monoclinic NaCoAs3O9 (space group Cc) by r2SCAN (remark: another spin order may be lower) => net moment per formula unit 3.00 μB
cubic Zr3Co6Ga2 (space group Im-3m) by r2SCAN => net moment per formula unit 7.41 μB